| Crystal | Space group | Method | Remark | Result |
|---|---|---|---|---|
| gadolinium iron chromium oxide (Gd2FeCrO6) | P21/c | r2SCAN+U | the magnetic order is undecided | maximum atomic magnetic moment μ_max 6.85 μB; magnetization 1.64 T; ferromagnetic stabilization energy relative to the lowest competing magnetic order -26 meV per magnetic atom |
| BaMn2VO4(AsO4) | R3 | r2SCAN+U | - | maximum atomic magnetic moment μ_max 4.21 μB; magnetization 0.00 T; ferromagnetic stabilization energy relative to the lowest competing magnetic order -47 meV per magnetic atom |
| barium gallium silicide (Ba3Ga3Si) | Imm2 | r²SCAN | the magnetic order is undecided | maximum atomic magnetic moment μ_max 0.08 μB; magnetization 0.03 T; magnitude of the spin polarisation of the Fermi-level density of states 16 % |
| titanium manganese ruthenium phosphide (TiMn3RuP4) | P21/m | r2SCAN+rVV10 | the magnetic order is undecided | maximum atomic magnetic moment μ_max 3.08 μB; magnetization 0.00 T; magnitude of the spin polarisation of the Fermi-level density of states 0.00 %; ferromagnetic stabilization energy relative to the lowest competing magnetic order -26 meV per magnetic atom |